| Formula | Symmetry | Functional | Result |
|---|---|---|---|
| BaPtPH | P213, cubic | DFT-r2SCAN | volume of the conventional unit cell 301.3 Å³; number of formula units Z 4 |
| CdSnF6 | P4/mmm, tetragonal | GAM | volume of the conventional unit cell 161.7 Å³; number of formula units Z 1; volume per atom 20.21 Å³ |